Cr6C2N (P-31m), (10-11) surface, ending in Cr over Cr and C | r²SCAN | workfunction 3.72 eV
HfZr2Ru3 (P-3m1), (10-10) surface, 7.9 Å film | HSE06 | workfunction 3.46 eV
Ba10Cu5O17 (barium copper oxide) (P-1), (010)-oriented surface, terminated by O over Ba and Cu | r²SCAN | workfunction 2.64 eV
Sc6CoSb2 (P-62m), (10-10) surface, ending in Sc over Sb | r²SCAN | workfunction 3.34 eV
Y2PtSi2 (yttrium platinum silicide) (C2/m), (20-1)-oriented surface | r²SCAN | workfunction 2.92 eV
Hf2S (P63/mmc), (0001) surface | r2SCAN+rVV10 | workfunction 4.99 eV
intermetallic La12Ni6Ga (Im-3), (211)-oriented surface, treated as non-magnetic | r²SCAN | workfunction 2.69 eV
intermetallic Pt3Ag (R-3m), (11-20)-oriented surface, 8.3 Å thin film | HISS | workfunction 4.85 eV
Hf2Ta2C3 (hafnium tantalum carbide) (C2/m), (31-1)-oriented surface | r²SCAN | workfunction 3.80 eV
B20 MnGe, (111)-oriented surface, terminated by half a layer of Ge over 3 Mn | r²SCAN | workfunction 4.18 eV
intermetallic FeNiRh4Al2 (P4/mmm), (101)-oriented surface, terminated by half a layer of Rh over 2 Al | r²SCAN | workfunction 4.46 eV
Rh6Al2B (Fm-3m), (111) surface, 4.5 Å film | r2SCAN+SOC | workfunction 4.92 eV
intermetallic BaPt2Ga2 (P2_1/c), (110)-oriented surface, terminated by Ba over BaGa | r²SCAN | workfunction 2.64 eV
NbNiP2 (Pnma), (001) surface, ending in P over Ni | r²SCAN | workfunction 5.19 eV
Y2Sb (I4/mmm), (100) surface, 4.4 Å film | r²SCAN | workfunction 3.28 eV
Y2CoB10 (Pbam), (010) surface, ending in B over B and Y | r²SCAN | workfunction 4.50 eV
intermetallic Ti5In6 (Immm), (001)-oriented surface, 6.6 Å thin film | HSE06 | workfunction 4.00 eV
marcasite-type RuP2 (Pnnm), (101) surface | r²SCAN | workfunction 4.97 eV
YFeCoB2 (I-4m2), (001) surface, ending in B over FeCo | r²SCAN | workfunction 5.51 eV
Ir3Si2 (iridium silicide) (P-3m1), (10-10)-oriented surface, terminated by Ir over IrSi | r²SCAN | workfunction 4.67 eV
intermetallic CaNiPt (Imma), (101)-oriented surface, terminated by half a layer of Ni over Ca | r²SCAN | workfunction 2.76 eV
Zr8TaN9 (zirconium tantalum nitride) (I4/mmm), (110)-oriented surface | r²SCAN | workfunction 2.11 eV
VPd6In (P4/mmm), (101) surface, ending in half a plane of Pd over PdIn | r²SCAN | workfunction 4.32 eV
Cu3SbTe4 (Pmn21), (010) surface, 14.6 Å film | r²SCAN | workfunction 5.10 eV
intermetallic Ta8Co (I4/mmm), (110)-oriented surface, 20.3 Å thin film | HISS | workfunction 5.10 eV
La3SiCl3 (I4_132), (110)-oriented surface | r²SCAN | workfunction 2.45 eV
intermetallic NiZnAl4 (I4_1/amd), (112)-oriented surface, treated as non-magnetic | r²SCAN | workfunction 4.31 eV
intermetallic Zr2VRe3 (R-3m), (11-23)-oriented surface | r²SCAN | workfunction 4.07 eV
ZrTi2 (P6/mmm), (11-22) surface | r²SCAN | workfunction 3.72 eV
intermetallic Ba4RhPd3 (P-3m1), (0001)-oriented surface | r²SCAN | workfunction 2.66 eV
Hf2TiNbN4 (hafnium titanium niobium nitride) (R3m), (11-20)-oriented surface, 6.2 Å thin film | PBEsol | workfunction 3.35 eV
Mg4ZnIn5 (P-1), (001) surface, 13.5 Å film | r²SCAN | workfunction 3.91 eV